Computed values

Sc6GeSe2S3 (space group C2/m)
functional: r2SCAN
λ at the reflectance dip: 680 nm
R_min at the reflectivity dip: 25 %

CsK2Sc(PO4)2 (space group P-3m1)
functional: DD-r²SCANH with spin-orbit coupling
calculated electronic band gap: 8.37 eV